Simulation summary

We ran r2SCAN and r2SCAN+rVV10 on F₃GaH₃N (space group Aem2) and found that its largest electronic linear electro-optic coefficient r^el is 0.39 pm/V.